DFT results

Task: estimate the r2SCAN result for orthorhombic Fe-In compound FeIn (space group Cmmm).
Answer: unit cell volume (12 atoms) 223.1 Å³ and volume per atom 18.59 Å³

Task: estimate the LDA result for tetragonal ordered NaMg0.25Zn0.75As (space group I-42m).
Answer: unit cell volume 471.6 Å³ and number of atoms in the cell 24

Task: estimate the r2SCAN result for monoclinic K2Mn2Si3O9 (space group Pc).
Answer: unit cell volume (32 atoms) 449.0 Å³ and volume per atom 14.03 Å³

Task: estimate the PET-MAD-S 1.6 (machine-learned potential) result for cubic SnSi3Ge4 (space group P-43m).
Answer: unit cell volume 184.7 Å³, number of formula units Z 1 and volume per atom 23.09 Å³

Task: estimate the PBE result for trigonal scandium iron nitride Sc5FeN6 (space group P-3m1) (remark: doubtful).
Answer: unit cell volume (12 atoms) 129.4 Å³

Task: estimate the EAM (force field) result for orthorhombic Co-Al compound CoAl (space group Pmm2) (remark: doubtful: it relaxed to a cell whose proportions differ from the given one's by over 8%).
Answer: unit cell volume (Z = 4) 95.75 Å³

Task: estimate the PET-MAD-S 1.6 (machine-learned potential) result for NaCuAs (space group P63/mmc).
Answer: unit cell volume 123.2 Å³ and number of formula units Z 2

Q: What does PBE give for cubic Ag-Cu-In compound AgCu2In (space group F-43m)?
A: The unit cell volume is 257.2 Å³ and the number of formula units Z is 4.